crystal, symmetry, theory, interband absorption edge [eV], fraction of incident sunlight absorbed by an opaque specimen [%], visible transmittance T_vis at a film thickness of 10 nm [%], hyperbolic bandwidth [eV], mean interband ε″ (800–2500 nm)
monoclinic AsP, #11, r2SCAN+rVV10, 1.70, 68, 52, 0.00, 0.09